DFT results

We ran r2SCAN, for the best-conducting or the mean polarisation on Sc3Ir2Cu (space group P-3m1) (remark: above a zero of ε1 at 2.63 eV that is too damped to count) and found that its lowest plasmon energy for the most conductive or the average polarisation is 13.11 eV.
When La3Mg2P2Se2 (space group R-3m) is calculated with r2SCAN+rVV10, for the best-conducting or the mean polarisation (remark: above a zero of ε1 at 1.80 eV that is too damped to count), the lowest plasmon energy for the most conductive or the average polarisation is 13.30 eV.